Calculated properties

Within r²SCAN+rVV10, monoclinic PbHfI₆ (C2/m, no. 12) is found to have a hull distance of 41 meV atom⁻¹, a cohesive energy of 3.19 eV/atom, a density of 5.77 g/cm³ and a heat of formation with spin-orbit effects included of -0.832 eV/atom.